[DFT-HSE06] LiTlCe2Br8 [P2/m, #10]: theoretical minimum direct energy gap = 3.86 eV